{"formula": "CoCu₂S₄Si", "sg": "I4̄2m", "case": "migration of the Cu vacancy, ion charge: 1, path: the easiest", "xc": "HSE06 on a learned potential's paths", "migration barrier [eV]": 0.91}
{"formula": "BaMo₂O₈Sr", "sg": "I4̄m2", "xc": "r2SCAN", "mean phonon frequency (Ba) [cm-1]": 114, "mean phonon frequency (Sr) [cm-1]": 118, "mean phonon frequency (Mo) [cm-1]": 293, "mean phonon frequency (O) [cm-1]": 412}
{"formula": "SSe", "sg": "Fddd", "case": "(0 0 1)-oriented surface, Se termination above 2 S, from the bulk band edges", "xc": "HSE06", "surface ionization energy [eV]": 5.48}
{"formula": "CuLa₃Se₇Sn", "sg": "P6₃", "case": "Hᵢ, growth conditions giving the lowest defect formation energy", "xc": "r2SCAN+rVV10 with HSE06 band edges", "remark": "further charges may be stable", "formation energy with Fermi level at valence band top (charge +1) [eV]": 0.79, "formation energy with Fermi level at valence band top (charge -1) [eV]": 2.98}
{"formula": "PSr", "sg": "Immm", "case": "keeping the SrAs lattice", "xc": "r2SCAN", "remark": "without LO-TO splitting", "highest zone-center phonon [cm⁻¹]": 395}
{"formula": "AsFMgSr", "sg": "P4/nmm", "case": "(1 0 2)-oriented surface, MgF termination above As, from the bulk band edges", "xc": "r2SCAN", "surface ionization energy [eV]": 4.12}
{"formula": "P₄S₁₂U", "sg": "I4₁/a", "xc": "r2SCAN+rVV10 shifted to the HSE06 gap", "refractive index at 589 nm (across c)": 2.25, "refractive index at 589 nm (along c)": 2.49}
{"formula": "paraelectric LiNbO₃", "xc": "r2SCAN", "shear modulus [GPa]": 103, "Young's modulus [GPa]": 253, "lab value": "LiNbO3 (R3c): Young's modulus 170 GPa; LiNbO3 (trigonal, R3c): shear modulus 66.86 GPa (single crystal, 298 K, Hill average of single-crystal constants, adiabatic, ultrasonic pulse)"}
{"formula": "Bi2MgO5", "sg": "Cmcm", "xc": "r2SCAN", "nearest neighbours (Mg–O) [Å]": 2.04, "nearest neighbours (Bi–O) [Å]": 2.12}
{"formula": "CrO₈STi", "sg": "P1", "xc": "r2SCAN", "elastic constant (C24) [GPa]": 3.5, "elastic constant (C25) [GPa]": -0.6, "elastic constant (C26) [GPa]": -1.0, "elastic constant (C34) [GPa]": -2.2, "elastic constant (C35) [GPa]": -1.4, "elastic constant (C36) [GPa]": 0.9}
{"formula": "O₂Zr", "sg": "Pca2₁", "case": "Tiᵢ", "xc": "r2SCAN with HSE06 band edges", "remark": "further charges may be stable", "unpaired electrons (charge +4)": 0.00, "unpaired electrons (charge +3)": 1, "unpaired electrons (charge +2)": 2, "unpaired electrons (charge +1)": 1, "unpaired electrons (charge 0)": 0.00}
{"formula": "AlCu₅Y₆", "sg": "Cmmm", "xc": "r2SCAN", "field gradient Vzz (Al) [×10²¹ V/m²]": 0.51, "field gradient's asymmetry (Al)": 0.98, "quadrupole coupling size (Al) [MHz]": 1.82, "highest NQR line (Al) [MHz]": 0.484}
{"formula": "SiTe₂", "sg": "P2₁/c", "xc": "HSE06+SOC", "undoped conductivity over relaxation time (best conducting, 600 K) [×10¹⁸ per Ω m s]": 6e-05, "undoped conductivity over relaxation time (best conducting, 900 K) [×10¹⁸ per Ω m s]": 0.0052, "undoped conductivity over relaxation time (second, 600 K) [×10¹⁸ per Ω m s]": 4.4e-05, "undoped conductivity over relaxation time (second, 900 K) [×10¹⁸ per Ω m s]": 0.0035, "undoped conductivity over relaxation time (third, 600 K) [×10¹⁸ per Ω m s]": 3.8e-05, "undoped conductivity over relaxation time (third, 900 K) [×10¹⁸ per Ω m s]": 0.0034}
{"formula": "K(H3PO4)(H2PO4)", "sg": "P21/c", "xc": "r2SCAN", "hole mass (at 18° from c) [m_e]": 6.6, "hole mass (at 18° from the normal to the bc plane) [m_e]": 18, "hole mass (along b) [m_e]": 28}
{"formula": "Se₄TeZn₅", "sg": "I4̄m2", "xc": "r2SCAN", "elastic constant (C11) [GPa]": 108, "elastic constant (C12) [GPa]": 28.1, "elastic constant (C13) [GPa]": 49.4, "elastic constant (C33) [GPa]": 84.4, "elastic constant (C44) [GPa]": 39.1, "elastic constant (C66) [GPa]": 18.5}
{"formula": "SrInP", "sg": "P3m1", "case": "neutral P vacancy, 27-atom cell, from the pure elements", "xc": "SevenNet-0+D3(BJ) (machine-learned potential)", "formation energy [eV]": 1.51}
{"formula": "Bi₄CaMg₅", "sg": "P3̄m1", "xc": "r2SCAN+rVV10", "electron mass (in the ab plane) [m_e]": 0.23, "electron mass (along c) [m_e]": 0.59}
{"formula": "Ni7PtSi8", "sg": "P-1", "case": "(010) surface, ending in Ni over Si, Ni and Si", "xc": "r2SCAN", "outer atoms move out from slab middle (Ni) [Å]": -0.14}
{"formula": "MoTaW₂", "sg": "Immm", "xc": "HISS", "lowest optical phonon at the zone centre (negative if imaginary) [cm⁻¹]": 161.9}
{"formula": "Ba₄CaS₅", "sg": "R3̄m", "xc": "r2SCAN+rVV10", "electron effective mass [electron masses]": 0.46}
{"formula": "O₂SSc₂", "sg": "P6₃/mmc", "case": "Mg_Sc", "xc": "r2SCAN with HSE06 band edges", "transition level above valence band (0/-1) [eV]": 0.06, "transition level below conduction band (0/-1) [eV]": 3.12}
{"formula": "K3CaCe2S6", "sg": "C2/m", "xc": "r2SCAN+rVV10", "plasma frequency [eV]": 0.13, "rms Fermi velocity [×10⁵ m/s]": 0.12, "resistivity times mean free path [×10⁻¹⁶ Ω m²]": 347, "lowest plasma frequency [eV]": 0.01, "highest plasma frequency [eV]": 0.20, "resistivity times mean free path along best axis [×10⁻¹⁶ Ω m²]": 156}
{"formula": "HfS₅SeZr", "sg": "Pm", "xc": "r2SCAN+rVV10 and r2SCAN", "hole Frohlich coupling": 0.676, "hole polaron binding [meV]": 23, "hole polaron mass [m_e]": 0.83, "mean longitudinal polar phonon [meV]": 34}
{"formula": "Zr3TiPb2O4", "sg": "Amm2", "xc": "r2SCAN+rVV10", "formation energy [eV per atom]": -2.27}
{"formula": "(H₃O)Al(H₅O₂)F₅·2H₂O", "sg": "Pc", "xc": "r2SCAN+rVV10", "mean Bader basin volume (Al) [Å³]": 3.0, "mean Bader basin volume (O) [Å³]": 17.8, "mean Bader basin volume (H) [Å³]": 1.4, "mean Bader basin volume (F) [Å³]": 14.4}
{"formula": "NiRh₂Te₂", "sg": "Ibam", "xc": "r2SCAN", "states at the Fermi level per eV per atom of its element (Ni 3d)": 0.26, "states at the Fermi level per eV per atom of its element (Rh 4d)": 0.45, "states at the Fermi level per eV per atom of its element (Te 5s)": 0.029, "states at the Fermi level per eV per atom of its element (Te 5p)": 0.19}
{"formula": "Cl₂OOs", "sg": "Immm", "xc": "r2SCAN+rVV10", "nearest neighbours (Os–O) [Å]": 1.85, "nearest neighbours (Os–Cl) [Å]": 2.39}
{"formula": "PaInPb2", "sg": "P4/mmm", "xc": "r2SCAN", "nearest neighbours (In–Pb) [Å]": 3.34, "nearest neighbours (Pa–Pb) [Å]": 3.34}
{"formula": "LaSnGe2", "sg": "P4/mmm", "xc": "r2SCAN", "colour CIELAB (L*)": 87, "colour CIELAB (a*)": 1, "colour CIELAB (b*)": 3, "colour CIELAB (C*)": 3}
{"formula": "double perovskite La₂O₆TiZn", "case": "V_La", "xc": "r2SCAN with HSE06 band edges", "remark": "further charges may be stable", "zero phonon line (electron capture at charge +1) [eV]": 3.61, "relaxation energy (electron capture at charge +1) [eV]": 3.25}
{"formula": "YBiHgO4", "sg": "C2/m", "xc": "r2SCAN", "formation energy [eV per atom]": -1.94}
{"formula": "P₄Se₇Si", "sg": "P3̄m1", "xc": "BEEF-vdW", "elastic constant C44 [GPa]": 5.08, "Poisson's ratio (Hill average)": 0.256}